Compound  Symmetry  Method  Electronic specific heat coefficient γ [mJ/(mol K²)]
NaAgIn4Bi  P4/mmm  PBEsol with the coupling to phonons  13.71